With PBE, we obtain for CsVS2 (space group I-42d, #122) a mass density of 3.39 g/cm³, an E_hull (compound itself excluded from the hull) of 132 meV per atom, an atomisation energy per atom of 4.07 eV per atom and a D(EF) of 0.46 per eV per atom. With PBE, we obtain for NaYCl4 (space group P2/c, #13) a mass density of 2.44 g/cm³, an E_hull (compound itself excluded from the hull) of -1 meV per atom and an atomisation energy per atom of 4.02 eV per atom. Calculations on Cu2AlBS4 (space group Pc, #7) with r2SCAN yield a mass density of 3.76 g/cm³, an E_hull (compound itself excluded from the hull) of 13 meV per atom and an atomisation energy per atom of 4.37 eV per atom. With r2SCAN, we obtain for LiCaNi4 (space group F-43m, #216) a mass density of 5.76 g/cm³, an E_hull (compound itself excluded from the hull) of 5 meV per atom, an atomisation energy per atom of 3.79 eV per atom and a D(EF) of 0.56 per eV per atom. With r2SCAN+rVV10, we obtain for Na3AcI6 (space group C2) a mass density of 4.39 g/cm³, an E_hull (compound itself excluded from the hull) of 48 meV per atom and an atomisation energy per atom of 3.17 eV per atom. Calculations on BeHF (space group P-4, #81) with r2SCAN yield a mass density of 1.58 g/cm³, an E_hull (compound itself excluded from the hull) of 43 meV per atom and an atomisation energy per atom of 4.09 eV per atom. With r2SCAN, we obtain for ThMn2SnC (space group Cmcm, #63) a mass density of 8.55 g/cm³, an E_hull (compound itself excluded from the hull) of 14 meV per atom, an atomisation energy per atom of 4.97 eV per atom and a D(EF) of 0.14 per eV per atom. Calculations on Na2CuF4 (space group P2_1/c, #14) with r2SCAN yield a mass density of 3.67 g/cm³, an E_hull (compound itself excluded from the hull) of -17 meV per atom and an atomisation energy per atom of 3.88 eV per atom. Calculations on NiPt (space group Pnma, #62) with PBE yield a mass density of 15.62 g/cm³, an E_hull (compound itself excluded from the hull) of 58 meV per atom, an atomisation energy per atom of 5.18 eV per atom and a D(EF) of 1.62 per eV per atom. Calculations on Li4(SO4)S (space group C2, #5) with r2SCAN yield a mass density of 1.98 g/cm³ and an atomisation energy per atom of 4.18 eV per atom. With r2SCAN+rVV10, we obtain for La4Sn2BrCl3 (space group P-3m1, #164) a mass density of 5.20 g/cm³, an E_hull (compound itself excluded from the hull) of 33 meV per atom and an atomisation energy per atom of 4.80 eV per atom. Calculations on Ba12Cr10O25(BO3)2 (space group R3, #146) with r2SCAN+U yield a mass density of 5.55 g/cm³ and an E_hull (compound itself excluded from the hull) of 28 meV per atom.